First-principles data

Within MACE-MPA-0 (machine-learned potential), H2TaNbO6 (R3) is found to have a cell volume (hexagonal axes) of 279.0 Å³ and a number of atoms in the cell of 30.
GePd7 (#225) was studied in DFT-PBEsol, where its cell volume (Z = 4) equals 465.2 Å³.
Pd2Hg2In (P4/mbm) was studied in DFT-r2SCAN, where its cell volume equals 193.8 Å³ and its number of atoms in the cell equals 10.
BO2SeY (#36) was studied in SevenNet-0 (machine-learned potential), where its cell volume (Z = 4) equals 400.3 Å³.
CdKNaS4Sn (#82) was studied in DFT-HSE06, where its cell volume equals 438.6 Å³ and its number of formula units Z equals 2.
Within DFT-PBE, B20 NiSi (P213) is found to have a cell volume (8 atoms) of 92.24 Å³.
HfMoSi (#189) was studied in DFT-r2SCAN, where its cell volume (9 atoms) equals 148.0 Å³ and its volume per atom equals 16.44 Å³.
Within MACE-MPA-0 (machine-learned potential), Ga5IrZr (#123) is found to have a cell volume (Z = 1) of 121.2 Å³ and a volume per atom of 17.31 Å³.
C2SiTiW2 (#38) was studied in DFT-r2SCAN, where its cell volume equals 147.4 Å³ and its number of atoms in the cell equals 12.
Within r2SCAN+U, vanadium oxydibromide (#44) is found to have a cell volume (Z = 2) of 179.7 Å³.
SC16 gallium arsenide was studied in bond-order (force field), where its cell volume (Z = 8) equals 330.4 Å³.
Within DFT-HSE06, AlGa4N3PSb (#8) is found to have a cell volume of 307.4 Å³ and a number of formula units Z of 2.